According to DFT (PBEsol), Cd4HgSTe4 in R3m has a unit cell volume (hexagonal axes) of 967.0 Å³ and a number of atoms in the cell of 30.
At the DFT (PBEsol) level, Al3 Au5 in Cmmm, orthorhombic shows a cell volume (16 atoms) of 259.5 Å³.
According to r²SCAN+rVV10, Al1 O4 W1 in C2/m, monoclinic has a conventional cell volume (Z = 4) of 236.2 Å³ and a volume per atom of 9.840 Å³.
At the r²SCAN+D4 level, KAg in P4/mmm shows a unit cell volume (Z = 1) of 64.92 Å³.